Calculated properties

Formula; Space group; Method; Result
YScVO₄; Pnma; r2SCAN+U; "conventional cell volume (Z = 4) 320.9 Å³; volume per atom 11.46 Å³"
AlAsSnSe; P3m1; r2SCAN+D3(BJ); "conventional cell volume 108.3 Å³; number of formula units Z 1"